Calculated properties

r2SCAN predicts that La3Ga2Ge2 in C2/m has a V/N of 25.9 Å3/atom.